Task: estimate the r2SCAN+D4 result for K3B6O10Br (R3m).
Answer: volume of the conventional unit cell (hexagonal axes, 60 atoms) 777.0 Å³

Q: What does DFT (PBE) give for LiCuAgTeS3I (P1)?
A: The unit cell volume is 198.0 Å³ and the number of formula units Z is 1.

Q: What does MEAM (force field) give for Pt2Mo-type VNi2 (remark: doubtful: it relaxed to a cell whose proportions differ from the given one's by over 8%)?
A: The unit cell volume (Z = 2) is 72.85 Å³.

Task: estimate the DFT (LDA) result for Pd3Ag2Cu2 (C2/m).
Answer: unit cell volume (Z = 2) 193.2 Å³

Task: estimate the DFT (r2SCAN) result for Mg2InSbTe2 (P3m1).
Answer: volume of the conventional unit cell (Z = 1) 206.8 Å³

Q: What does DFT (r2SCAN) give for PdSb2 (Pnnm)?
A: The volume of the conventional unit cell (Z = 2) is 143.7 Å³.

Task: estimate the hybrid DFT (HSE06) result for TaTiSi (Fmmm).
Answer: cell volume V (24 atoms) 375.5 Å³

Q: What does WC give for diamond-cubic Ge (Fd-3m)?
A: The unit-cell volume (8 atoms) is 184.1 Å³.